Calculated properties

When Ta (Im-3m) is measured, the bulk modulus is 200 GPa (298 K, isothermal). We ran r2SCAN on Ta in Pm-3n and found that its bulk modulus is 206 GPa.
We ran r2SCAN on Ir3 Ru1 Zr4 in I4/mmm and found that its wavelength (dip in reflectance) is 440 nm and its reflectance (dip in reflectance) is 44 %.
We ran r2SCAN on Ca5 Cu2 In1 in I4/mcm and found that its shear modulus is 16.0 GPa, its Young's modulus is 41.4 GPa, its Poisson ratio is 0.29, its density is 3.20 g/cm³, its hydrostatic bulk modulus is 33.0 GPa and its universal anisotropy index is 0.56.
When Cu4 Pd4 Pt1 in I4/mmm is calculated with r2SCAN, the nearest neighbours (Pd–Cu) is 2.65 Å and the nearest neighbours (Pd–Pt) is 2.65 Å.
When C3H5NO in P2_1/c is calculated with r2SCAN+SOC, the valence spin splitting is 0.00 meV, the valence spin splitting coefficient α is 0.00 eV Å, the conduction spin splitting is 0.00 meV and the conduction spin splitting coefficient α is 0.00 eV Å.
When Co(H2SeO3)2Cl2·2H2O in P2_1/c is calculated with r2SCAN+U+rVV10, the net moment is 0.00 μB per atom.
We ran PBEsol on NaFeSb2O6 in R3 (remark: not the ground state; doubtful: it relaxed to a cell whose proportions differ from the given one's by over 8%) and found that its energy of formation is -1.42 eV per atom.
When In1 Ir2 Si1 in P2/m is calculated with r2SCAN, the states at Fermi level with spin-orbit coupling is 0.20 per eV per atom.
We ran r2SCAN with HSE06 band edges on a F-on-O antisite in Ba1 F4 Ge1 O1 in Pbcm and found that its transition level above valence band (+1/-1) is 4.41 eV and its transition level below conduction band (+1/-1) is 1.87 eV.
When the (011) face of F6 Nb1 V1 in P-1 (top layer F, then 2 F, from the bulk band edges) is calculated with r2SCAN+U, the surface ionization energy is 4.85 eV.
When a substitutional Si impurity at the Al site in Al1 La3 S7 Zn1 in P6_3 is calculated with DD-RSH-CAM (remark: further charges may be stable), the transition level above valence band (+1/-1) is 3.08 eV and the transition level below conduction band (+1/-1) is 0.61 eV.
We ran r2SCAN on the (100) face of B2 Co1 Fe5 in Pmn2_1 and found that its surface energy is 2.80 J/m².
We ran r2SCAN+rVV10 shifted to the HSE06 gap on Ag1 La1 Sr1 Te3 in P2_1/m and found that its refractive index at long wavelengths is 2.74, its electronic permittivity is 7.49, its refractive index at 589 nm is 3.13, its birefringence at long wavelengths is 0.031, its birefringence at 589 nm is 0.066 and its onset of direct absorption at 1 per μm is 2.09 eV.
We ran r2SCAN on Ge2 N1 Ti2 Y2 in I4/mmm and found that its electrons per atom (filled shells, Y 4d) is 2.0, its band centre from the Fermi level (filled shells, Y 4d) is -2.58 eV, its electrons per atom (filled shells, Ti 3d) is 2.7, its band centre from the Fermi level (filled shells, Ti 3d) is -2.52 eV, its electrons per atom (filled shells, Ge 4s) is 1.4 and its band centre from the Fermi level (filled shells, Ge 4s) is -9.00 eV.
We ran r2SCAN+rVV10 on Bi2 Sc3 Te1 in C2/m and found that its states at the Fermi level per eV per atom of its element (Sc 3d) is 0.67, its states at the Fermi level per eV per atom of its element (Bi 6s) is 0.003, its states at the Fermi level per eV per atom of its element (Bi 6p) is 0.071, its states at the Fermi level per eV per atom of its element (Te 5s) is 0.003 and its states at the Fermi level per eV per atom of its element (Te 5p) is 0.050.
When Br4 Ga1 I1 Sn1 in C2/m is calculated with r2SCAN+rVV10, the energy above hull is 60 meV/atom, the cohesive energy is 2.74 eV/atom, the density is 3.47 g/cm³ and the formation energy with spin-orbit coupling is -0.754 eV/atom.
We ran PBEsol+DMFT on Ta6NiPt in Pm-3 and found that its largest lasting moment of a d shell in the paramagnet is 0.073 μB, its largest instantaneous moment of a d shell is 1.088 μB and its mass enhancement of the quasiparticles is 1.050.
We ran r2SCAN+U+rVV10 on Na2Ni(C5O5)2·6H2O in P-1 and found that its energy above hull is 163 meV/atom and its density is 2.03 g/cm³.
When Al1 Cl6 Co1 Rb1 in C2 is calculated with r2SCAN+U+rVV10, the net moment is 0.00 μB per atom.
When the (116) face of As1 Cu1 Ga2 Se2 in I-4m2 (top layer As1 Cu1 Ga2 Se2, then As1 Cu1 Ga2 Se2) is calculated with r2SCAN, the tensile surface stress averaged over directions is 0.5 N/m.
We ran WC on C2 Si1 Ti1 in R3m (remark: doubtful: it includes the strain energy of another functional's geometry) and found that its energy of formation is -0.08 eV per atom.
When LaF3 in P-3c1 is calculated with r2SCAN, the electron Frohlich coupling is 24.7, the hole Frohlich coupling is 7.83 and the mean longitudinal polar phonon is 49 meV.
When Pb1 S1 Se1 Sr1 in P4/mmm is calculated with r2SCAN+rVV10, the density is 5.98 g/cm³, the energy above competing phases is 19 meV/atom and the cohesive energy is 4.27 eV/atom.
When NiGa2Se4 in P1 is calculated with r2SCAN, the electron density of states mass is 6.7 m_e, the effective density of conduction states at 300 K is 4.3e+20 per cm³, the distance to the next conduction band of its spin is 0.01 eV, the hole mass is 2.0 m_e, the hole density of states mass is 4.8 m_e and the effective density of valence states at 300 K is 2.6e+20 per cm³.